DFT results

karrooite (MgTi2O5) was studied in PBE, where its cell volume V (32 atoms) equals 373.0 Å³ and its volume per atom equals 11.66 Å³.

BaZnBiBr (space group R-3m) was studied in HSE06, where its cell volume V (hexagonal axes) equals 863.5 Å³ and its number of atoms in the cell equals 24.

Ra2LaBiO6 (space group R3) was studied in r2SCANh, where its cell volume V (hexagonal axes, 30 atoms) equals 557.1 Å³.

Mo2S2SeTe (space group #12) was studied in rVV10, where its cell volume V equals 515.0 Å³ and its number of formula units Z equals 4.